- Mg4N12P6Se (I-43m): DFT (r2SCAN) volume of the conventional unit cell 578.2 Å³, number of formula units Z 2, volume per atom 12.57 Å³
- SiTaZr (Ima2): DFT (r2SCAN) cell volume V (12 atoms) 210.5 Å³
- C3TaTi2 (Pnma): DFT (r2SCAN) unit cell volume 251.8 Å³, number of atoms in the cell 24
- HfZrMo4 (F-43m): PET-OMat-S (machine-learned potential) unit cell volume 437.4 Å³, number of formula units Z 4